Calculated properties

r²SCAN+rVV10 predicts that Hg5 K9 Te5 Tl1 (P4₂/m, tetragonal) has a volume of the conventional unit cell of 1364 Å³ and a number of atoms in the cell of 40.